Formula & Space group & Theory & Result \\
\hline
Na₃AuIn₂ & Fd3̄m, cubic & r²SCAN & unscreened plasma energy of free electrons 2.58 eV; lowest plasmon 9.05 eV; plasmonic quality −ε1/ε2 at 633 nm 0.70; sunlight absorbed by an opaque piece 37 %; daylight through a 10 nm film 35 %; mean interband ε2 from 800 to 2500 nm 39 \\
YPdAg₂ & Cmcm, orthorhombic & r²SCAN & unscreened plasma energy of free electrons 4.30 eV; least unscreened plasma energy over polarisations 3.01 eV; lowest plasmon 7.85 eV; plasmonic quality −ε1/ε2 at 633 nm 0.53; sunlight absorbed by an opaque piece 38 %; daylight through a 10 nm film 35 % \\
TiWRh₆ & P4/mmm, tetragonal & r²SCAN & unscreened plasma energy of free electrons 5.52 eV; lowest plasmon 9.65 eV; sunlight absorbed by an opaque piece 33 %; daylight through a 10 nm film 7 %; width of hyperbolic range 0.00 eV; mean interband ε2 from 800 to 2500 nm 41 \\
Zr2RuIr3Si4 & P-4m2 & r²SCAN & unscreened plasma energy of free electrons 3.94 eV; least unscreened plasma energy over polarisations 2.51 eV; lowest plasmon 21.41 eV; sunlight absorbed by an opaque piece 48 %; daylight through a 10 nm film 23 %; width of hyperbolic range 0.00 eV \\
Ca3Pt4Zn7 & C2/m & r²SCAN & unscreened plasma energy of free electrons 4.00 eV; least unscreened plasma energy over polarisations 3.24 eV; lowest plasmon 11.91 eV; plasmonic quality −ε1/ε2 at 633 nm 0.96; sunlight absorbed by an opaque piece 31 %; daylight through a 10 nm film 32 % \\
Y₃IrIn₅ & P6̄2m, hexagonal & r²SCAN & unscreened plasma energy of free electrons 3.03 eV; least unscreened plasma energy over polarisations 2.81 eV; lowest plasmon 12.75 eV; sunlight absorbed by an opaque piece 49 %; daylight through a 10 nm film 24 %; width of hyperbolic range 0.00 eV \\
Sr₂CaAl₉ & R3̄m, rhombohedral & r²SCAN & unscreened plasma energy of free electrons 4.10 eV; least unscreened plasma energy over polarisations 3.86 eV; lowest plasmon 13.08 eV; plasmonic quality −ε1/ε2 at 633 nm 0.41; sunlight absorbed by an opaque piece 31 %; daylight through a 10 nm film 17 % \\
MgRhPdCu & F4̄3m, cubic & r²SCAN & unscreened plasma energy of free electrons 4.90 eV; lowest plasmon 15.68 eV; plasmonic quality −ε1/ε2 at 633 nm 0.29; sunlight absorbed by an opaque piece 38 %; daylight through a 10 nm film 23 %; mean interband ε2 from 800 to 2500 nm 31 \\
BaPdAuGaSn & P4/nmm, tetragonal & r²SCAN & unscreened plasma energy of free electrons 4.46 eV; least unscreened plasma energy over polarisations 2.32 eV; lowest plasmon 11.50 eV; plasmonic quality −ε1/ε2 at 633 nm 0.63; sunlight absorbed by an opaque piece 36 %; daylight through a 10 nm film 32 % \\
Mg6GaO8 & Fm-3m & r²SCAN & unscreened plasma energy of free electrons 1.02 eV; lowest plasmon 1.17 eV; width of clear window above plasmon 0.00 eV; sunlight absorbed by an opaque piece 87 %; daylight through a 10 nm film 93 %; mean interband ε2 from 800 to 2500 nm 2.3 \\
Ca₂MgPt₄Ga₃ & P4̄m2, tetragonal & r²SCAN & unscreened plasma energy of free electrons 4.10 eV; least unscreened plasma energy over polarisations 3.87 eV; lowest plasmon 12.63 eV; plasmonic quality −ε1/ε2 at 633 nm 0.62; sunlight absorbed by an opaque piece 35 %; daylight through a 10 nm film 32 % \\
Ni₂RuZn & P4/mmm, tetragonal & r²SCAN & unscreened plasma energy of free electrons 5.25 eV; least unscreened plasma energy over polarisations 3.39 eV; lowest plasmon 12.44 eV; plasmonic quality −ε1/ε2 at 633 nm 0.27; sunlight absorbed by an opaque piece 29 %; daylight through a 10 nm film 14 % \\
BaCaMg10 & Pmmm & r²SCAN & unscreened plasma energy of free electrons 4.35 eV; least unscreened plasma energy over polarisations 3.88 eV; lowest plasmon 9.68 eV; plasmonic quality −ε1/ε2 at 633 nm 1.1; sunlight absorbed by an opaque piece 26 %; daylight through a 10 nm film 28 % \\
Ca3Ni4In2 & C2/m & r²SCAN & unscreened plasma energy of free electrons 4.11 eV; least unscreened plasma energy over polarisations 2.68 eV; lowest plasmon 11.16 eV; plasmonic quality −ε1/ε2 at 633 nm 0.34; sunlight absorbed by an opaque piece 40 %; daylight through a 10 nm film 35 % \\
tongbaite (Cr₃C₂) & - & r²SCAN & unscreened plasma energy of free electrons 2.48 eV; least unscreened plasma energy over polarisations 1.28 eV; lowest plasmon 12.13 eV; sunlight absorbed by an opaque piece 42 %; daylight through a 10 nm film 15 %; width of hyperbolic range 0.00 eV \\
Zr₅Al & P4/mmm, tetragonal & r²SCAN & unscreened plasma energy of free electrons 4.41 eV; least unscreened plasma energy over polarisations 3.43 eV; lowest plasmon 16.31 eV; plasmonic quality −ε1/ε2 at 633 nm 0.22; sunlight absorbed by an opaque piece 37 %; daylight through a 10 nm film 24 % \\
Ni₄AuZn₃ & Pmma, orthorhombic & r²SCAN & unscreened plasma energy of free electrons 4.45 eV; least unscreened plasma energy over polarisations 4.10 eV; lowest plasmon 12.05 eV; plasmonic quality −ε1/ε2 at 633 nm 0.39; sunlight absorbed by an opaque piece 38 %; daylight through a 10 nm film 30 % \\
Sr₂Ga₂Al & C2/m, monoclinic & r²SCAN & unscreened plasma energy of free electrons 2.67 eV; least unscreened plasma energy over polarisations 1.70 eV; lowest plasmon 11.26 eV; plasmonic quality −ε1/ε2 at 633 nm 0.13; sunlight absorbed by an opaque piece 49 %; daylight through a 10 nm film 36 % \\
Sc₂PtAu & Amm2, orthorhombic & r²SCAN & unscreened plasma energy of free electrons 4.12 eV; least unscreened plasma energy over polarisations 3.45 eV; lowest plasmon 11.72 eV; plasmonic quality −ε1/ε2 at 633 nm 0.25; sunlight absorbed by an opaque piece 41 %; daylight through a 10 nm film 35 % \\
Ca₃PdAl₃ & C2/m, monoclinic & r²SCAN & unscreened plasma energy of free electrons 3.63 eV; least unscreened plasma energy over polarisations 2.22 eV; lowest plasmon 11.61 eV; plasmonic quality −ε1/ε2 at 633 nm 0.80; sunlight absorbed by an opaque piece 33 %; daylight through a 10 nm film 37 % \\
Ni3InSnS2 & R-3m & r²SCAN & unscreened plasma energy of free electrons 3.62 eV; least unscreened plasma energy over polarisations 3.16 eV; lowest plasmon 17.44 eV; sunlight absorbed by an opaque piece 49 %; daylight through a 10 nm film 37 %; width of hyperbolic range 0.00 eV \\
Sc₄Au₅Al & P4/mmm, tetragonal & r²SCAN & unscreened plasma energy of free electrons 5.01 eV; least unscreened plasma energy over polarisations 4.28 eV; lowest plasmon 12.14 eV; plasmonic quality −ε1/ε2 at 633 nm 0.64; sunlight absorbed by an opaque piece 38 %; daylight through a 10 nm film 43 % \\
TaNi₂Cu & I4/mmm, tetragonal & r²SCAN & unscreened plasma energy of free electrons 2.63 eV; least unscreened plasma energy over polarisations 2.21 eV; lowest plasmon 15.28 eV; sunlight absorbed by an opaque piece 46 %; daylight through a 10 nm film 16 %; width of hyperbolic range 0.00 eV \\
Cu5AlSi & Cmcm & r²SCAN & unscreened plasma energy of free electrons 5.61 eV; least unscreened plasma energy over polarisations 5.05 eV; lowest plasmon 17.16 eV; plasmonic quality −ε1/ε2 at 633 nm 0.52; sunlight absorbed by an opaque piece 33 %; daylight through a 10 nm film 23 % \\
Hf₇Co₂Bi₂ & Imm2, orthorhombic & r²SCAN & unscreened plasma energy of free electrons 3.62 eV; least unscreened plasma energy over polarisations 1.44 eV; lowest plasmon 17.77 eV; sunlight absorbed by an opaque piece 46 %; daylight through a 10 nm film 26 %; width of hyperbolic range 0.00 eV \\
Dy₃Pt₂Ga₉ & Immm, orthorhombic & r²SCAN & unscreened plasma energy of free electrons 4.07 eV; least unscreened plasma energy over polarisations 2.80 eV; lowest plasmon 14.85 eV; sunlight absorbed by an opaque piece 42 %; daylight through a 10 nm film 18 %; width of hyperbolic range 0.00 eV \\
TaNiRhPt & I4̄m2, tetragonal & r²SCAN & unscreened plasma energy of free electrons 4.56 eV; least unscreened plasma energy over polarisations 4.33 eV; lowest plasmon 21.96 eV; sunlight absorbed by an opaque piece 43 %; daylight through a 10 nm film 16 %; width of hyperbolic range 0.00 eV \\
Th3AuC & Cmcm & r²SCAN & unscreened plasma energy of free electrons 3.49 eV; least unscreened plasma energy over polarisations 3.15 eV; lowest plasmon 13.52 eV; plasmonic quality −ε1/ε2 at 633 nm 0.47; sunlight absorbed by an opaque piece 36 %; daylight through a 10 nm film 24 % \\
BaAu₃Ga & P4/nmm, tetragonal & r²SCAN & unscreened plasma energy of free electrons 3.73 eV; least unscreened plasma energy over polarisations 3.18 eV; lowest plasmon 10.28 eV; plasmonic quality −ε1/ε2 at 633 nm 0.04; sunlight absorbed by an opaque piece 41 %; daylight through a 10 nm film 33 % \\
B19 MoRh & - & r²SCAN & unscreened plasma energy of free electrons 7.02 eV; least unscreened plasma energy over polarisations 6.56 eV; lowest plasmon 10.67 eV; sunlight absorbed by an opaque piece 35 %; daylight through a 10 nm film 10 %; width of hyperbolic range 0.00 eV \\
Zr₃RuS₆ & R3̄, rhombohedral & r²SCAN & unscreened plasma energy of free electrons 2.50 eV; least unscreened plasma energy over polarisations 1.90 eV; lowest plasmon 20.32 eV; sunlight absorbed by an opaque piece 61 %; daylight through a 10 nm film 51 %; width of hyperbolic range 0.00 eV \\
Pt₆Zn₈Al & R3̄, rhombohedral & r²SCAN & unscreened plasma energy of free electrons 5.85 eV; least unscreened plasma energy over polarisations 5.72 eV; lowest plasmon 13.56 eV; plasmonic quality −ε1/ε2 at 633 nm 0.95; sunlight absorbed by an opaque piece 28 %; daylight through a 10 nm film 35 % \\